DFT results

formula  space group  method  unit cell volume [Å³]  number of atoms in the cell
Ca₃Pd₇Si₄  C2/m, monoclinic  DFT (r2SCAN)  479.4  28